Simulation summary

Calculations on CrCoGe (P6̄2m) with r2SCAN (remark: doubtful: it relaxed to a cell whose proportions differ from the given one's by over 8%) yield a total spin moment of 4.17 μB per formula unit.
With r2SCAN, we obtain for Cu8Al (I4/mmm) a total magnetic moment of 0.00 μB per formula unit.
With r2SCAN, we obtain for Sc₈As₄Se₃ (C2/m) a magnetic moment of 0.00 μB/formula unit.
With r2SCAN, we obtain for AgZnGaTe₃ (Cm) a magnetic moment per formula unit of 0.00 μB.
Calculations on CrGeF₆ (R3̄) with r2SCAN-L (remark: another spin order may be lower) yield a total spin moment of 4.0 μB per formula unit.
Calculations on RhMoO₅ (Pmma) with r2SCAN (remark: another spin order may be lower) yield a magnetic moment per formula unit of 0.60 μB.
Calculations on BaSrLuBiO₆ (Pc) with r2SCAN yield a magnetic moment of 0.00 μB per formula unit.
With r2SCAN+U, we obtain for Ca₂CuFeO₆ (R3̄) a net magnetic moment of 0.00 μB/formula unit.
With r2SCAN, we obtain for CaEu₂Cl₆ (P3̄) a total magnetic moment of 14.00 μB per formula unit.
Calculations on ZrO2 (P4/n) with r2SCAN yield a net magnetic moment of 0.00 μB per formula unit.
With r2SCAN+rVV10, we obtain for La₃Bi₂Te₃ (P6₃/mcm) a magnetic moment of 0.00 μB/formula unit.
Calculations on herbertsmithite (Cu₃Zn(OH)₆Cl₂) with r2SCAN+U yield a total magnetic moment per formula unit of 0.00 μB.
Calculations on Ag₂(NO₃)I (P2₁2₁2₁) with r2SCAN yield a total magnetic moment per formula unit of 0.00 μB.
With r2SCAN+D3(BJ), we obtain for CuS2C2O6F6 (P-1) (remark: other calculations of this phase find no net moment) a total spin moment of 1.00 μB/formula unit.
With r2SCAN, we obtain for NaTi₃N₄ (Cmmm) a net magnetic moment of 0.00 μB/formula unit.
Calculations on cubic MoF₆ with r2SCAN+D4 yield a total spin moment of 0.00 μB per formula unit.